When the tantalum niobium germanide TaNb2Ge2 (space group #127) is calculated with r2SCAN meta-GGA, the D(E) averaged from about 0.4 eV below to about 0.4 eV above EF is 0.501 states/eV per atom.

We ran r2SCAN meta-GGA on La2PdZn3 intermetallic (space group #69) and found that its EFG Vzz (Pd) is 12.7 ×10²¹ V/m², its EFG asymmetry parameter η at the Pd site is 0.02, its Pd quadrupolar coupling magnitude is 202 MHz and its highest NQR transition frequency for Pd is 60.7 MHz.

When TcWTaC2N (space group #25) is calculated with r2SCAN meta-GGA, the shear modulus is 265 GPa and the modulus of elasticity is 646 GPa.

We ran r2SCAN meta-GGA on the dysprosium nickel phosphide DyNi4P2 (space group #136) and found that its E_f is -0.9 eV/atom.

We ran r2SCAN+rVV10 on BiCa4AsBr2 (space group #10) and found that its Bi 6s orbital occupancy per atom is 1.8, its normalized first moment of the occupied Bi 6s projected density of states about the VBM is -9.90 eV, its Bi 6p orbital occupancy per atom is 5.0, its normalized first moment of the occupied Bi 6p projected density of states about the VBM is -1.18 eV, its As 4s orbital occupancy per atom is 1.8 and its normalized first moment of the occupied As 4s projected density of states about the VBM is -9.70 eV.

When Ca2Au3In4 intermetallic (space group #62) is calculated with r2SCAN meta-GGA, the small-sphere absorption in water over the 400–700 nm range is 15 μm²/μm³ and the small-sphere absorption in water over the 700–1350 nm range is 4.8 μm²/μm³.

We ran r2SCAN+rVV10 on CaBaPI (space group #160) and found that its ΔE_hull is 27 meV per atom, its cohesive energy of the solid is 4.01 eV/atom, its mass per unit volume is 4.06 g/cm^3 and its DFT+SOC formation energy is -1.646 eV/atom.

We ran r2SCAN-L on MgRhPdZn intermetallic (space group #216) and found that its mean atomic volume is 14 Å³ per atom.

When the (10-11) surface of GeSiTe3 (space group P-31m) (ending in Te over Ge) is calculated with r2SCAN+rVV10, the surface energy γ is 0.3 J/m².

We ran MACE-MPA-0 (machine-learned potential) on the calcium magnesium sulfide Ca2MgS3 (space group #164) and found that its compression modulus is 61 GPa.

When La4FeGa3O12 (space group P-1) (at 600 K) is calculated with r2SCAN+U, the cubic-to-harmonic force ratio in percent at classical thermal displacements is 20, the four-phonon percentage of the total scattering rate of heat-carrying phonons is 12 and the tunnelling contribution as a percentage of thermal conductivity is 32.

When CsGe2SiP3 (space group #62) is calculated with r2SCAN+rVV10, the mean atomic volume is 25 Å³ per atom.

We ran r2SCAN meta-GGA on KCu2NbS4 (space group Ama2) and found that its shear modulus is 11.2 GPa, its modulus of elasticity is 29.1 GPa, its Poisson's ratio ν is 0.30, its mass per unit volume is 3.41 g/cm^3, its bulk modulus is 22.7 GPa and its universal elastic anisotropy (AU) is 2.3.

When NaGa3(N3)N3 (space group Pmn21) is calculated with r2SCAN meta-GGA, the compression modulus is 85 GPa.

When matlockite-type calcium hydride chloride is calculated with r2SCAN+rVV10, the shear modulus is 31 GPa and the modulus of elasticity is 78 GPa.

When monoclinic zinc orthoborate is calculated with r2SCAN meta-GGA, the compression modulus is 98 GPa.